Calculated properties

rVV10 gives a sheet of Ti2PSe2 (R-3m) (2 layers) an electronic density of states near the Fermi level (within about 0.2 eV) of 0.430 states/eV per atom. rSCAN gives SnTe (P63/mmc) an electronic density of states near the Fermi level (within about 0.2 eV) of 0.150 states/eV per atom. hybrid DFT (HSE06) gives Mg2PdNi (P4/mmm) an electronic density of states near the Fermi level (within about 0.2 eV) of 0.244 states/eV per atom. BEEF-vdW gives MgScPt (Cmcm) (biaxial ε_∥ = -3%, (001) plane) an electronic density of states near the Fermi level (within about 0.2 eV) of 0.668 states/eV per atom, a strain energy E_s of 18.03 meV atom⁻¹ and an avg. in-plane stress (+ = tension) of -5.055 GPa. HSEsol predicts that Pd5AuIn6(001) surface (P2/m) (20.9 Å slab) has an electronic density of states near the Fermi level (within about 0.2 eV) of 0.281 states/eV per atom. hybrid DFT (HSE06) gives Cu2NiSn (P4/mmm) (uniaxial strain ∥ [110]: -3%) an electronic density of states near the Fermi level (within about 0.2 eV) of 0.291 states/eV per atom, an average Fermi velocity of 10.19 10⁵ m/s and an axial stress under uniaxial loading (tensile positive) of -6.944 GPa. hybrid DFT (HSE06) gives Ti2ReS3Se3 (Cm) an electronic density of states near the Fermi level (within about 0.2 eV) of 0.107 states/eV per atom. SCAN gives B19 MoRh (Pmma) (+2% biaxial strain in the (100) plane) an electronic density of states near the Fermi level (within about 0.2 eV) of 0.819 states/eV per atom and an average Fermi velocity of 4.777 10⁵ m/s. hybrid DFT (HSE06) predicts that BaCo3Cu2 (P6/mmm) has an electronic density of states near the Fermi level (within about 0.2 eV) of 0.329 states/eV per atom, a spin polarization around the Fermi energy of -32.27 %, a G_H of 29.43 GPa, an isotropic Young's modulus in the Voigt–Reuss–Hill (VRH) scheme of 76.68 GPa, a single-crystal elastic constant C11 of 102.9 GPa and a single-crystal elastic constant C12 of 51.68 GPa. rMS-RPBEl predicts that SrLaGa4 (I-4m2) has an electronic density of states near the Fermi level (within about 0.2 eV) of 0.736 states/eV per atom. hybrid DFT (HSE06) predicts that rhombohedral bismuth ([1-100] axis strained by +3%, remaining dimensions unchanged) has an electronic density of states near the Fermi level (within about 0.2 eV) of 0.054 states/eV per atom, a strain energy E_s of 7.322 meV atom⁻¹ and an axial stress under uniaxial loading (tensile positive) of 2.084 GPa. DFT-PBEsol predicts that SrGeZnSb2 (Cmc21) has an electronic density of states near the Fermi level (within about 0.2 eV) of 0.137 states/eV per atom. DFT (r2SCAN) predicts that the (11-20) surface of Zr4SnPN2 (P-6m2) (5.0 Å film) has an electronic density of states near the Fermi level (within about 0.2 eV) of 0.504 states/eV per atom. r²SCAN+rVV10 predicts that Y4Sb3Bi (Cmmm) has an electronic density of states near the Fermi level (within about 0.2 eV) of 0.110 states/eV per atom. r²SCAN+SOC predicts that Nb2TiSiC4 (P3m1) (uniaxial strain ∥ [11-20]: +2.4%) has an electronic density of states near the Fermi level (within about 0.2 eV) of 0.378 states/eV per atom, a strain energy E_s of 3.526 meV atom⁻¹ and an axial stress under uniaxial loading (tensile positive) of 3.220 GPa. DFT-PBEsol predicts that nickel diantimonide(001) surface (Pa-3) (12.4 Å slab) has an electronic density of states near the Fermi level (within about 0.2 eV) of 0.419 states/eV per atom. DFT-PBEsol gives Ta2Nb2VN5 (P-6m2) (biaxial ε_∥ = +1.5%, (0001) plane) an electronic density of states near the Fermi level (within about 0.2 eV) of 0.123 states/eV per atom, a strain energy E_s of 10.68 meV atom⁻¹ and an avg. in-plane stress (+ = tension) of 11.06 GPa. DFT (r2SCAN) predicts that argentous oxide (R-3m) (biaxial ε_∥ = +1.2%, (0001) plane) has an electronic density of states near the Fermi level (within about 0.2 eV) of 0.640 states/eV per atom, a strain energy E_s of 0.731 meV atom⁻¹ and an avg. in-plane stress (+ = tension) of 0.857 GPa. DFT-PBEsol gives TmNiGe (P63/mmc) (remark: doubtful) an electronic density of states near the Fermi level (within about 0.2 eV) of 3.187 states/eV per atom. HSE12s gives ordered AlP0.5Sb0.5 (C2/m) an electronic density of states near the Fermi level (within about 0.2 eV) of 0.304 states/eV per atom and an average Fermi velocity of 9.876 10⁵ m/s. hybrid DFT (HSE06) predicts that LaInGa (P63/mmc) (on the lattice of LaHgGa) has an electronic density of states near the Fermi level (within about 0.2 eV) of 0.384 states/eV per atom. HLE17 gives LaCo (P63/mmc) (biaxial ε_∥ = +1%, (0001) plane) an electronic density of states near the Fermi level (within about 0.2 eV) of 0.800 states/eV per atom, an average Fermi velocity of 2.239 10⁵ m/s, a spin polarization around the Fermi energy of -38.89 % and a maximum spin magnetic moment on a single atom of 1.236 μ_B. DFT-PBEsol predicts that a thin film exposing the (110) face of MoRu3Si2 (~8 Å thick, indexed on the ordered crystal's axes, outermost Ru replaced by Ni) has an electronic density of states near the Fermi level (within about 0.2 eV) of 0.431 states/eV per atom. hybrid DFT (HSE06) predicts that LaAu2Sn2 (I4/mmm) has an electronic density of states near the Fermi level (within about 0.2 eV) of 0.230 states/eV per atom. DFT-PBEsol predicts that CsNaHgF6 (P312) has an electronic density of states near the Fermi level (within about 0.2 eV) of 1.203 states/eV per atom. DFT-PBEsol gives dimanganese boride (I4/mcm) an electronic density of states near the Fermi level (within about 0.2 eV) of 0.796 states/eV per atom. TM gives γ-Cu3Sn (Fm-3m) (at 16 GPa) an electronic density of states near the Fermi level (within about 0.2 eV) of 0.192 states/eV per atom and an average Fermi velocity of 12.99 10⁵ m/s. DFT-PBEsol predicts that RuCoNiCu2Al5 (Amm2) (-3.6% uniaxial strain along [001]) has an electronic density of states near the Fermi level (within about 0.2 eV) of 0.289 states/eV per atom, a maximum spin magnetic moment on a single atom of 0.000 μ_B, a strain energy E_s of 11.40 meV atom⁻¹ and an axial stress under uniaxial loading (tensile positive) of -8.270 GPa. TM gives Ru2Ni (P-3m1) (biaxial ε_∥ = +1.6%, (0001) plane) an electronic density of states near the Fermi level (within about 0.2 eV) of 1.456 states/eV per atom, an average Fermi velocity of 3.488 10⁵ m/s and an avg. in-plane stress (+ = tension) of 9.519 GPa. hybrid DFT (HSE06) gives Mo3Ge (P4/mmm) an electronic density of states near the Fermi level (within about 0.2 eV) of 0.674 states/eV per atom and an average Fermi velocity of 5.026 10⁵ m/s. r²SCAN+rVV10 gives NbNi5 (F-43m) (P = 2 GPa) an electronic density of states near the Fermi level (within about 0.2 eV) of 0.714 states/eV per atom. BEEF-vdW gives Ni3Co4Ga (P4/mmm) an electronic density of states near the Fermi level (within about 0.2 eV) of 1.186 states/eV per atom, a spin polarization around the Fermi energy of -66.67 %, a maximum spin magnetic moment on a single atom of 1.559 μ_B, a magnetocrystalline anisotropy energy (positive for an easy axis) of 0.128 meV atom⁻¹, a magnetocrystalline anisotropy constant K (K > 0 for an easy axis) of 1.917 MJ/m³ and an orbital part of the moment on the most strongly magnetic element of 0.086 μ_B.